Simulation summary

With DFT (PBE), we obtain for Hf2SrPbO6 (P4mm, no. 99) a conventional cell volume of 143.4 Å³ and a number of formula units Z of 1.

Calculations on RhRuSrP2 (I-4m2, no. 119) with AM05 yield a conventional cell volume of 179.7 Å³ and a number of formula units Z of 2.

Calculations on Al3Au2NiZrSc2 (Amm2, no. 38) with PET-OMat-S (machine-learned potential) yield a conventional cell volume of 320.5 Å³, a number of atoms in the cell of 18 and a volume per atom of 17.81 Å³.

With r2SCAN meta-GGA, we obtain for WHfCN (P31m, no. 157) a conventional cell volume of 134.1 Å³ and a number of formula units Z of 3.

Calculations on Ba2Ag3ZnSn4 (P-4m2) with r2SCAN meta-GGA yield a conventional cell volume of 265.1 Å³, a number of atoms in the cell of 10 and a volume per atom of 26.51 Å³.

With PET-OMAD-S (machine-learned potential), we obtain for Zn2LiNaK2Te4 (C222, no. 21) a conventional cell volume of 579.2 Å³, a number of formula units Z of 2 and a volume per atom of 28.96 Å³.

Calculations on SrCaSc4O8 (F-43m) with PET-OMat-S (machine-learned potential) yield a conventional cell volume of 787.5 Å³ and a number of formula units Z of 4.

Calculations on Al3GaB2N6 (P3m1, no. 156) with r2SCAN meta-GGA yield a conventional cell volume of 109.4 Å³, a number of atoms in the cell of 12 and a volume per atom of 9.119 Å³.

With BEEF-vdW, we obtain for VCrRu2 (P4/mmm) a conventional cell volume of 54.31 Å³, a number of atoms in the cell of 4 and a volume per atom of 13.58 Å³.

Calculations on Mo3Ta (Pm-3n, no. 223) with revPBE yield a conventional cell volume of 134.7 Å³, a number of formula units Z of 2 and a volume per atom of 16.84 Å³.

With r2SCAN+rVV10, we obtain for Mg2PbI6 (P-31m, no. 162) a conventional cell volume of 337.1 Å³ and a number of atoms in the cell of 9.

With EAM (force field), we obtain for khatyrkite (CuAl2) a conventional cell volume (Z = 4) of 189.0 Å³ and a volume per atom of 15.75 Å³.